PBEsol predicts that BaFe2HfO6 [R32] has a unit-cell volume (hexagonal axes, 30 atoms) of 333.6 Å³.

PBEsol gives hexagonal magnesium gold arsenide (MgAuAs) [#186] a unit-cell volume (Z = 2) of 114.9 Å³.

LDA gives orthorhombic HgZnPI [#25] a unit-cell volume of 107.9 Å³ and a number of formula units Z of 1.

r2SCAN predicts that orthorhombic Er-Pd-Au compound Er5Pd2Au [#63] has a unit-cell volume (Z = 4) of 753.3 Å³ and a volume per atom of 23.54 Å³.

r2SCAN gives tetragonal Ti-Mo-Al compound TiMoAl6 [#123] a unit-cell volume of 121.1 Å³, a number of formula units Z of 1 and a volume per atom of 15.14 Å³.

PBEsol gives orthorhombic Ta-W-Mo compound Ta2W2Mo [#42] a unit-cell volume of 326.5 Å³, a number of formula units Z of 4 and a volume per atom of 16.33 Å³.

PBEsol predicts that orthorhombic Fe-Pt-Mn compound Fe3PtMn4 [#47] has a unit-cell volume (8 atoms) of 86.43 Å³.

r²SCAN+SOC gives tetragonal Ta-Nb-Cu-In compound TaNbCu3In3 [#99] a unit-cell volume of 136.9 Å³, a number of atoms in the cell of 8 and a volume per atom of 17.11 Å³.

r²SCAN+D3(BJ) predicts that ZnCN2 [R-3m] has a unit-cell volume (hexagonal axes) of 126.0 Å³, a number of formula units Z of 3 and a volume per atom of 10.50 Å³.

EAM (force field) gives cubic iron [#225] a unit-cell volume (4 atoms) of 48.95 Å³ and a volume per atom of 12.24 Å³.

SOGGA predicts that γ-silicon nitride has a unit-cell volume of 462.7 Å³, a number of formula units Z of 8 and a volume per atom of 8.263 Å³.

r2SCAN gives tetragonal copper aluminum sulfide (CuAl2S4) [#121] a unit-cell volume of 283.8 Å³ and a number of formula units Z of 2.